V3Cr2 [I4/mmm, #139], W at the Cr position, 1 of 10 replaced by DFT (LDA) -> D(E) averaged from about 0.4 eV below to about 0.4 eV above E_F 1.181 states/eV per atom
Rb2LiPuF6 [Fm-3m] by r2SCAN+U -> electric field gradient (EFG) V_zz at rubidium nuclei 0.086 ×10²¹ V/m², asymmetry parameter of the electric field gradient at Rb 0.00, unsigned quadrupole coupling constant (QCC) of Rb 0.278 MHz, position of the highest-frequency peak in the rubidium NQR spectrum 0.139 MHz, electric field gradient (EFG) V_zz at lithium nuclei -0.024 ×10²¹ V/m², asymmetry parameter of the electric field gradient at Li 0.00
MgP2 [Pna21, #33] by DFT-r2SCAN (remark: signs depend on the cell's orientation) -> piezoelectric coefficient e15 -0.11 C m⁻², piezoelectric coefficient e24 0.09 C m⁻², piezoelectric coefficient e31 -0.12 C m⁻², piezoelectric coefficient e32 0.00 C m⁻², piezoelectric coefficient e33 -0.04 C m⁻²
Sc3TiNiPt [Pmma, #51], (2,2) superlattice by AM05 -> D(E) averaged from about 0.4 eV below to about 0.4 eV above E_F 0.970 states/eV per atom